First-principles data

formula  space group  method  formation energy from the elements [eV per atom]
Zr(OH)2F2·5H2O  P-1, no. 2  r2SCAN+rVV10  -1.59